| compound | symmetry | system | method | result |
|---|---|---|---|---|
| Sr3Pd7Al2 | R-3m | - | r2SCAN | bare plasma frequency ωpl 3.46 eV; rms band velocity at the Fermi level 5.04 ×10⁵ m/s; bulk resistivity × electron mean free path 22.1 ×10⁻¹⁶ Ω m²; minimum unscreened plasma frequency 2.91 eV; largest principal plasma frequency 4.37 eV; resistivity × MFP along the best axis 14.9 ×10⁻¹⁶ Ω m² |
| ordered CuGa0.5Al0.5Te2 | I-42m | (103) surface, top layer a half-occupied layer of Cu, then Te and Ga and, on the other side, top layer a half-occupied layer of Cu, then Te and Al | r2SCAN+rVV10 | average surface energy 0.57 J/m2; mean surface stress (fxx + fyy)/2 (tension positive) 0.2 N/m |